First-principles data

| crystal | space group | method | result |
|---|---|---|---|
| Ga3PSb2 | P3m1 | PET-OMat-S+D3(BJ) (machine-learned potential) | unit-cell volume 309.9 Å³; number of atoms in the cell 12 |
| TbMnO3 | Pnma | RPBE | unit cell volume 240.2 Å³; number of formula units Z 4 |